Simulation summary

At the r²SCAN+rVV10 level, Hg3In2Se6 (R3) shows a theoretical density of 6.83 g/cm^3, a decomposition energy ΔEd (compound minus competing phases) of 22 meV atom⁻¹ and an energy of cohesion of 2.59 eV per atom.

According to r²SCAN, orthorhombic Fe5Ga (Cmmm, #65) has a theoretical density of 7.99 g/cm^3.

At the r²SCAN level, Ta5Mn4Ru (P4/mmm) shows a theoretical density of 14.10 g/cm^3, a decomposition energy ΔEd (compound minus competing phases) of 2 meV atom⁻¹, an energy of cohesion of 6.09 eV per atom and a total density of states (TDOS) at EF of 0.28 per eV per atom.

At the r²SCAN level, trigonal ZnB3N3Te (P-3, #147) shows a theoretical density of 3.71 g/cm^3 and an energy of cohesion of 5.73 eV per atom.

According to r²SCAN+rVV10, tetragonal ThHfO4 (I41/a, #88) has a theoretical density of 9.88 g/cm^3, a decomposition energy ΔEd (compound minus competing phases) of 79 meV atom⁻¹ and an energy of cohesion of 8.05 eV per atom.

According to r²SCAN, monoclinic ZnSi2O5 (P21/c, #14) has a theoretical density of 3.14 g/cm^3, a decomposition energy ΔEd (compound minus competing phases) of 28 meV atom⁻¹ and an energy of cohesion of 5.79 eV per atom.

At the r²SCAN level, Hg2SbAs2P (P21) shows a theoretical density of 6.88 g/cm^3, a decomposition energy ΔEd (compound minus competing phases) of 58 meV atom⁻¹ and an energy of cohesion of 2.04 eV per atom.

According to r²SCAN, monoclinic NaGeTaO5 (C2/c, #15) has a theoretical density of 5.77 g/cm^3, a decomposition energy ΔEd (compound minus competing phases) of -10 meV atom⁻¹ and an energy of cohesion of 5.89 eV per atom.

According to PBEsol, hexagonal Sc3Ga (P63/mmc, #194) has a theoretical density of 4.19 g/cm^3, a decomposition energy ΔEd (compound minus competing phases) of 34 meV atom⁻¹ and a total density of states (TDOS) at EF of 1.49 per eV per atom.

At the r²SCAN level, tetragonal Sc5GaN6 (P4/mmm, #123) shows a theoretical density of 4.682 g/cm^3, an average nearest-neighbor distance ⟨dNN⟩ of 2.192 Å, a lattice parameter along the a axis of 3.170 Å, a cell parameter along the c axis of 13.36 Å and an average distance from the Ga site to its 6 nearest neighbors of 2.210 Å.

According to r²SCAN+rVV10, a-Sb29Se71 has a mass per unit volume of 5.03 g/cm^3.

At the r²SCAN level, monoclinic Mn6Ge (C2/m, #12) shows a theoretical density of 6.71 g/cm^3, a decomposition energy ΔEd (compound minus competing phases) of 25 meV atom⁻¹, an energy of cohesion of 3.39 eV per atom and a total density of states (TDOS) at EF of 0.55 per eV per atom.

According to r²SCAN, tetragonal SnTcO4 (I41md, #109) has a theoretical density of 6.68 g/cm^3, a decomposition energy ΔEd (compound minus competing phases) of 23 meV atom⁻¹ and an energy of cohesion of 5.20 eV per atom.

According to PBEsol, orthorhombic Co2AlSn (Cmcm, #63) has a theoretical density of 8.354 g/cm^3 and an average nearest-neighbor distance ⟨dNN⟩ of 2.491 Å.

At the r²SCAN level, tetragonal Mn9Cu2Al5 (P4mm, #99) shows a theoretical density of 5.87 g/cm^3, a decomposition energy ΔEd (compound minus competing phases) of 27 meV atom⁻¹, an energy of cohesion of 3.65 eV per atom and a total density of states (TDOS) at EF of 0.50 per eV per atom.

At the r²SCANh level, tetragonal Ca7HgMo8O32 (I-4, #82) shows a theoretical density of 4.73 g/cm^3 and a decomposition energy ΔEd (compound minus competing phases) of 4 meV atom⁻¹.

According to r²SCAN+rVV10, orthorhombic Mn5Co3 (Cmmm, #65) has a theoretical density of 7.76 g/cm^3, a decomposition energy ΔEd (compound minus competing phases) of 51 meV atom⁻¹, an energy of cohesion of 4.21 eV per atom and a total density of states (TDOS) at EF of 0.25 per eV per atom.

According to r²SCAN+rVV10, amorphous Ga67In18Zn9Al6 oxide (remark: a learned potential made the glass) has a mass per unit volume of 5.46 g/cm^3.

At the r²SCAN level, amorphous Fe64B19Al17 (remark: a learned potential made the glass) shows a density (d) of 6.402 g/cm^3, a ⟨CN⟩ of 12.05, a mean bond distance of 2.487 Å and a ΔE_form of -0.043 eV per atom.

According to r²SCAN+rVV10, monoclinic HgSbP (C2, #5) has a theoretical density of 7.47 g/cm^3, an energy of cohesion of 2.28 eV per atom and a total density of states (TDOS) at EF of 0.05 per eV per atom.

At the r²SCAN level, orthorhombic La4CO3 (Cmmm, #65) shows a theoretical density of 7.07 g/cm^3, a decomposition energy ΔEd (compound minus competing phases) of 7 meV atom⁻¹, an energy of cohesion of 6.38 eV per atom and a total density of states (TDOS) at EF of 0.32 per eV per atom.

At the r²SCAN level, delta-NiIn (Pm-3m) shows a theoretical density of 9.51 g/cm^3, a decomposition energy ΔEd (compound minus competing phases) of 105 meV atom⁻¹ and a total density of states (TDOS) at EF of 0.43 per eV per atom.

At the r²SCAN level, orthorhombic YGe5 (Cmmm, #65) shows a theoretical density of 6.14 g/cm^3, an energy of cohesion of 4.07 eV per atom and a total density of states (TDOS) at EF of 0.412 per eV per atom.

At the r²SCAN level, trigonal Sr2LaO3 (P-3m1, #164) shows a theoretical density of 5.85 g/cm^3, a decomposition energy ΔEd (compound minus competing phases) of 22 meV atom⁻¹, an energy of cohesion of 5.67 eV per atom and a total density of states (TDOS) at EF of 0.17 per eV per atom.

According to r²SCAN, ZrFe3 (R-3m) has a theoretical density of 7.53 g/cm^3, a decomposition energy ΔEd (compound minus competing phases) of 21 meV atom⁻¹, an energy of cohesion of 5.06 eV per atom and a total density of states (TDOS) at EF of 0.41 per eV per atom.

At the r²SCAN+rVV10 level, monoclinic Nb5Se8 (C2/m, #12) shows a theoretical density of 6.73 g/cm^3, a decomposition energy ΔEd (compound minus competing phases) of 36 meV atom⁻¹, an energy of cohesion of 5.28 eV per atom and a total density of states (TDOS) at EF of 0.28 per eV per atom.

At the r²SCAN level, Sc2Sn3TeO12 (Cmmm) shows a theoretical density of 5.90 g/cm^3, a decomposition energy ΔEd (compound minus competing phases) of 24 meV atom⁻¹ and an energy of cohesion of 5.27 eV per atom.

At the r²SCAN+U level, monoclinic Cd4NiO5 (C2/m, #12) shows a theoretical density of 7.99 g/cm^3 and a decomposition energy ΔEd (compound minus competing phases) of 50 meV atom⁻¹.

According to r²SCAN, rhombohedral Hf6WO6N6 (R-3, #148) has a theoretical density of 10.76 g/cm^3, a decomposition energy ΔEd (compound minus competing phases) of 73 meV atom⁻¹ and an energy of cohesion of 7.36 eV per atom.

At the PBEsol level, NiZnGa4 (P4/mmm) shows a theoretical density of 7.21 g/cm^3, a decomposition energy ΔEd (compound minus competing phases) of 55 meV atom⁻¹ and a total density of states (TDOS) at EF of 0.36 per eV per atom.

At the r²SCAN level, stishovite (SiO2) (P42/mnm) shows a theoretical density of 4.27 g/cm^3, a decomposition energy ΔEd (compound minus competing phases) of 143 meV atom⁻¹ and an energy of cohesion of 6.33 eV per atom. Experimentally, it has a density of 4.289 g/cm³ (stishovite) and a cohesive energy of 1809.7 kJ/mol (stishovite, 298 K, enthalpy of atomisation from thermochemical data).

At the r²SCAN level, hexagonal Ta4Ni4B3 (P-6m2, #187) shows a theoretical density of 12.60 g/cm^3, a decomposition energy ΔEd (compound minus competing phases) of 339 meV atom⁻¹, an energy of cohesion of 6.56 eV per atom and a total density of states (TDOS) at EF of 0.51 per eV per atom.